crystal & space group & system & method & remark & result \\
\hline
Au₂La₂SbP & P3m1, No. 156 & - & TM & - & density of states within about 0.2 eV of the Fermi level 0.423 states/eV per atom \\
ZnCdGe₂P₄ & I4̄, No. 82 & conduction electrons & r2SCAN+SOC & - & highest power factor over relaxation time (with a coefficient of at least 100 microvolt per K, 300 K) 5.6 ×10¹⁰ W/(m K² s); highest power factor over relaxation time (with a coefficient of at least 100 microvolt per K, 600 K) 49 ×10¹⁰ W/(m K² s) \\
Na₃H₂F & C2/c, No. 15 & - & DFT (r2SCAN) & - & volume 13.1 Å³/atom \\
TbLiSe₂ & R3̄m, No. 166 & Li vacancy (VLi), in the growth regime where the defect forms most readily & r2SCAN with HSE06 band edges & further charges may be stable & formation energy with Fermi level at valence band top (charge 0) 1.25 eV; formation energy with Fermi level at valence band top (charge -1) 1.28 eV \\